DFT results

* CdNa2Cl4 (Pbam): a fit to the RPA's screening (on r²SCAN's bands) inverse range of the dielectric screening 1.26 Å⁻¹